{"compound": "TiRh4", "space_group": "I4/m", "method": "DFT (r2SCAN)", "total magnetic moment [μB per formula unit]": 0.00}
{"compound": "PuPb", "space_group": "Cmmm", "method": "PBEsol+SOC", "remark": "another spin order may be lower", "total spin moment [μB/formula unit]": 5.46}
{"compound": "Ba11Ir3O18(O2)2", "space_group": "C222_1", "method": "DFT (r2SCAN)", "total magnetic moment per formula unit [μB]": 0.00}
{"compound": "NiTaO4", "space_group": "P2", "method": "DFT (r2SCAN)", "net magnetic moment [μB/formula unit]": 0.00}
{"compound": "SnAs2O7", "space_group": "P2_12_12_1", "method": "DFT (r2SCAN)", "magnetic moment per formula unit [μB]": 0.00}
{"compound": "Sc2(CN2)3", "space_group": "R-3c", "method": "hybrid DFT (HSE06)", "magnetic moment per formula unit [μB]": 0.00}
{"compound": "V4Al5", "space_group": "I4/mmm", "method": "DFT (r2SCAN)", "magnetic moment [μB per formula unit]": 0.00}
{"compound": "CsTb2Ag3Se5", "space_group": "Cmcm", "method": "r²SCAN+rVV10", "remark": "4f moments left out", "magnetic moment [μB/formula unit]": 0.00}